Formula, Symmetry, Method, Remark, Result
tetragonal ordered ScIn0.75Ga0.25, "P4/mmm, no. 123", r2SCAN meta-GGA, -, conventional cell volume 170.9 Å³; number of atoms in the cell 8; volume per atom 21.36 Å³
YVIr2Al, I-4m2, DFT (PBEsol), -, conventional cell volume (Z = 2) 175.0 Å³
trigonal TiTa4NbC6, "P3m1, no. 156", PET-OMat-S (machine-learned potential), -, conventional cell volume (12 atoms) 133.2 Å³
ScB3N4, Cm, GFN1-xTB (tight binding), -, conventional cell volume 130.8 Å³; number of atoms in the cell 16; volume per atom 8.173 Å³
orthorhombic ZnInO(PO4), "P2_12_12_1, no. 19", r2SCAN+rVV10, -, conventional cell volume (32 atoms) 380.8 Å³; volume per atom 11.90 Å³
tetragonal BeAg2SnSe4, "I-42m, no. 121", PET-MAD-S 1.6 (machine-learned potential), -, conventional cell volume 391.7 Å³; number of atoms in the cell 16
monoclinic C15H18O2S, "P2_1, no. 4", r2SCAN+rVV10, -, conventional cell volume 668.2 Å³; number of formula units Z 2
rhombohedral As2SSe2, "R-3m, no. 166", MACE-MPA-0+D3(BJ) (machine-learned potential), -, "conventional cell volume (hexagonal axes, 15 atoms) 333.1 Å³; volume per atom 22.20 Å³"
orthorhombic Ag2TeO3, "Pma2, no. 28", PBE+D3(BJ), -, conventional cell volume 177.8 Å³; number of formula units Z 2
rhombohedral Li2Hf3N4, "R-3m, no. 166", r2SCAN meta-GGA, -, conventional cell volume (hexagonal axes) 287.0 Å³; number of atoms in the cell 27
Sr2SnS3F2, Pnma, HSE06 hybrid DFT, -, conventional cell volume (32 atoms) 678.7 Å³
tetragonal CaAu2Si2, "I4/mmm, no. 139", HSEsol, -, conventional cell volume 184.2 Å³; number of atoms in the cell 10
triclinic LuMoO4Cl, "P-1, no. 2", HSE06 hybrid DFT, -, conventional cell volume 237.0 Å³; number of formula units Z 2
rocksalt AlP, -, GFN1-xTB (tight binding), -, conventional cell volume (8 atoms) 138.8 Å³; volume per atom 17.35 Å³
tetragonal Ca4OF6, "P4_2/nmc, no. 137", DFT-LDA, -, conventional cell volume 304.8 Å³; number of formula units Z 2
trigonal Hg2AsI, "P3m1, no. 156", DFT (PBEsol), -, conventional cell volume 116.1 Å³; number of formula units Z 1
rhombohedral CsCaN3O6, "R3, no. 146", DFT (PBEsol), -, conventional cell volume (hexagonal axes) 503.2 Å³; number of formula units Z 3; volume per atom 15.25 Å³
CuPt-ordered Ga2PAs, R3m, PET-OMat-S (machine-learned potential), -, conventional cell volume (hexagonal axes) 267.6 Å³; number of formula units Z 3
Sn3Se2Te, P-3m1, DFT (PBE), -, conventional cell volume 176.6 Å³; number of atoms in the cell 6; volume per atom 29.43 Å³
orthorhombic HfZrTi2O8, "C222, no. 21", r2SCAN meta-GGA, -, conventional cell volume 306.8 Å³; number of formula units Z 2; volume per atom 12.78 Å³
B2 AgZn, -, DFT-LDA, -, conventional cell volume 29.27 Å³; number of formula units Z 1; volume per atom 14.63 Å³
monoclinic VMoAl3Si, "Pc, no. 7", DFT (PBEsol), -, conventional cell volume (12 atoms) 172.3 Å³; volume per atom 14.36 Å³
hexagonal CaAuP, "P6_3/mmc, no. 194", r2SCAN meta-GGA, -, conventional cell volume (Z = 2) 124.5 Å³
GeSn2Se6, C2/m, r2SCAN+D3(BJ), -, conventional cell volume (Z = 2) 455.1 Å³; volume per atom 25.29 Å³
rhombohedral Cd3Pb2STe4, "R3m, no. 160", r2SCAN meta-GGA, -, "conventional cell volume (hexagonal axes, 30 atoms) 1113 Å³"
tetragonal NaGaSi, "P4/nmm, no. 129", DFT-LDA, -, conventional cell volume (6 atoms) 118.6 Å³
cubic LaFeAl2O6, "Fm-3m, no. 225", r2SCAN meta-GGA, not the ground state, conventional cell volume (Z = 4) 407.3 Å³
tetragonal CuAlGeS4, "I-4, no. 82", r2SCAN+D4, -, conventional cell volume (Z = 2) 280.8 Å³
zincblende CdS, "F-43m, no. 216", r2SCAN meta-GGA, -, conventional cell volume (Z = 4) 203.1 Å³
Sc5AlN6, P-3m1, MACE-MPA-0 (machine-learned potential), -, conventional cell volume 132.0 Å³; number of formula units Z 1; volume per atom 11.00 Å³
tetragonal Mg4TlAs3, "P4/mmm, no. 123", r2SCAN meta-GGA, -, conventional cell volume 199.0 Å³; number of formula units Z 1; volume per atom 24.88 Å³
rhombohedral Sr2Zr7O16, "R-3, no. 148", DFT (PBEsol), -, "conventional cell volume (hexagonal axes, 75 atoms) 944.7 Å³"